Simulation summary

Within GGA-PBEsol, LiCu3 [Pm-3m] is found to have a min. optical phonon freq. at Γ (imag. as negative) of 174.3 cm^-1.
SrTiO3 [Pnma] (on the lattice of CaTiO3) was studied in r²SCAN, where its mean nearest-neighbour distance equals 2.036 angstrom and its mean bond length between the Sr site and its 8 nearest neighbours equals 2.652 angstrom.
Ac2CoMnO6 [Fm-3m] was studied in r2SCAN+U, where its 300 K effective density of valence-band states NV equals 1.2e+20 cm^-3, its energy separation to the next valence band of the same spin equals 0.00 eV and its energy separation between the spin-up and spin-down valence-band maxima equals 0.17 eV.
Within GGA-PBEsol, Zr4CuZnGa2 [R-3m] is found to have a mean atomic volume of 17.8 A^3/atom.
Au3Li [Pm-3m] was studied in HSE06, where its calculated VBM–CBM gap equals 0.00 eV.
Within r2SCAN+U, MnSe3O9 [Cc] is found to have an electron effective mass me* along the c direction of 2.3 m_e and an electron effective mass perpendicular to the bc plane of 47 m_e.
BaSrAuP [F-43m] (at 300 K) was studied in r2SCAN+rVV10, where its κph equals 1.2 W/mK, its isotopically pure lattice thermal conductivity equals 1.2 W/mK, its lattice thermal conductivity at a crystallite size of 100 nm equals 0.96 W/mK, its thermal diffusivity α (lattice only) equals 0.80 mm²/s, its CV equals 1.44 MJ/(m³ K) and its heat-capacity-weighted anharmonic linewidth (% of frequency) equals 3.9.
Within r²SCAN, Pb2In2S5 [Cmcm] is found to have a ΔHf of -0.67 eV atom⁻¹.